Simulation summary

Crystal	Symmetry	Case	Method	Result
CaV4O9	P4/n	Ca 2p3/2 core level	hybrid DFT (HSE06)	core-level binding energy referenced to the VBM 343.94 eV
ordered Ge0.25Si0.75	P-4m2, no. 115	Si 2p XPS peak, reference: silicon, in space group 227	DFT (r2SCAN)	core-level binding energy referenced to the VBM 99.00 eV; core-level ΔE_b 0.21 eV; initial-state component of the XPS chemical shift 0.27 eV; core-hole screening contribution to the binding energy shift -0.06 eV
Cu3O19Ta7	P63/m, no. 176	O 1s XPS peak	hybrid DFT (HSE06)	core-level binding energy referenced to the VBM 528.47 eV
GdTiO3	Pnma	Ti 2p3/2 core level	r2SCAN+U	core-level binding energy referenced to the VBM 456.76 eV
O9Sr3W2	C2/c, no. 15	Sr 3d XPS peak, reference: strontium, in space group 225	DFT (r2SCAN)	core-level binding energy referenced to the VBM 131.34 eV; core-level ΔE_b -2.86 eV; initial-state component of the XPS chemical shift -4.58 eV; core-hole screening contribution to the binding energy shift 1.72 eV
BeTe	F-43m	Te 3d5/2 core level	hybrid DFT (HSE06)	core-level binding energy referenced to the VBM 569.40 eV
Bi2O2Te	I4/mmm, no. 139	O 1s XPS peak, reference: IrO2, in space group 136	DFT (r2SCAN)	core-level binding energy referenced to the VBM 529.57 eV; core-level ΔE_b -0.43 eV; initial-state component of the XPS chemical shift -0.71 eV; core-hole screening contribution to the binding energy shift 0.28 eV
Ba4In6O13	Iba2, no. 45	O 1s XPS peak	hybrid DFT (HSE06)	core-level binding energy referenced to the VBM 527.29 eV
ZrSn(PO4)2	C2/m	P 2p3/2 core level	hybrid DFT (HSE06)	core-level binding energy referenced to the VBM 130.79 eV
Ba3IrMgO9Ru	P-3m1, no. 164	Mg 2p XPS peak, reference: magnesium, in space group 194	DFT (r2SCAN)	core-level binding energy referenced to the VBM 49.09 eV; core-level ΔE_b -0.41 eV; initial-state component of the XPS chemical shift -2.05 eV; core-hole screening contribution to the binding energy shift 1.64 eV
zinc-blende Ge0.5Si0.5	-	Si 2p3/2 XPS peak	hybrid DFT (HSE06)	core-level binding energy referenced to the VBM 99.21 eV
YSc3O6	Ia-3	Y 3d5/2 core level	hybrid DFT (HSE06)	core-level binding energy referenced to the VBM 152.69 eV